| formula | space group | method | remark | lattice thermal conductivity parallel to c (300 K) [W/mK] |
|---|---|---|---|---|
| TiGe₂C₃ | P6₃mc, No. 186 | r2SCAN meta-GGA | doubtful: two programs disagree under PBEsol | 52.53 |